DFT results

compound, symmetry, case, functional, result
AuPSr, P6₃/mmc, -, r²SCAN, computed bandgap 0.0 eV
4Hc-tantalum diselenide, -, -, rev-vdW-DF2, "near-Fermi-level density of states (DOS, window half-width ≈ 0.4 eV) 0.678 states/eV per atom"
CdIn2SnAs4, I-42m, at 600 K, r²SCAN+rVV10, phonon thermal conductivity 5.1 W/(m·K); phonon thermal conductivity of the isotopically pure crystal 5.1 W/(m·K); lattice thermal conductivity at a grain size of 100 nm 2.5 W/(m·K); lattice thermal diffusivity 3.5 mm²/s; volumetric heat capacity at constant volume 1.46 MJ/(m³ K); anharmonic phonon linewidth as a percentage of phonon frequency (weighted by heat capacity) 2.6
IInTe, P2₁/c, -, r²SCAN+rVV10, E_exfol 12.9 meV Å⁻²; exfoliation energy E_exf 70 meV atom⁻¹; depth of the monolayer valence band maximum below the vacuum level 6.38 eV